DFT results

LiSe3S5 [P1] by HSE06+D3(BJ) → unit-cell volume 188.1 Å³, number of atoms in the cell 9
LaAuSb2 [P4/nmm] by GGA-PBEsol → unit-cell volume (8 atoms) 202.2 Å³, volume per atom 25.28 Å³
Cd5S2SeTe2 [R3m] by MACE-MPA-0 (machine-learned potential) → unit-cell volume (hexagonal axes) 935.5 Å³, number of atoms in the cell 30
Zn2AlSbSe2 [C222] by r²SCAN → unit-cell volume (24 atoms) 600.5 Å³
C6H4BrNO [P21] by DFT-LDA (remark: doubtful: it relaxed to a cell whose proportions differ from the given one's by over 8%) → unit-cell volume (Z = 2) 264.1 Å³, volume per atom 10.16 Å³
Pt2CuZn [P4/mmm] by r²SCAN → unit-cell volume (4 atoms) 55.16 Å³
PbThI6 [P21/m] by r²SCAN+rVV10 → unit-cell volume (Z = 2) 617.3 Å³, volume per atom 38.58 Å³
NaSc28As24Te8 [P-3m1] by r²SCAN+rVV10 → unit-cell volume 1382 Å³, number of atoms in the cell 61
PbSi3CGe3 [P3m1] by r²SCAN → unit-cell volume (Z = 1) 164.7 Å³, volume per atom 20.59 Å³
Ba2GaGeN [P21/m] by r²SCAN → unit-cell volume 282.1 Å³, number of formula units Z 2
cubic SbRb3 [Fm-3m] by r²SCAN → unit-cell volume 693.2 Å³, number of formula units Z 4
Nb3Mo3PbGe [R3] by GGA-PBEsol → unit-cell volume (hexagonal axes, Z = 3) 399.7 Å³
defect chalcopyrite cadmium indium telluride by GGA-PBE → unit-cell volume (14 atoms) 521.3 Å³
BaSrCu2 [P63mc] by r²SCAN+rVV10 → unit-cell volume (8 atoms) 260.6 Å³, volume per atom 32.57 Å³
bismuth arsenide [R3m] by GGA-PBE → unit-cell volume (hexagonal axes) 175.2 Å³, number of atoms in the cell 6
YAg16Al7B8O32 [I-4] by HSE → unit-cell volume 1428 Å³, number of atoms in the cell 128, volume per atom 11.16 Å³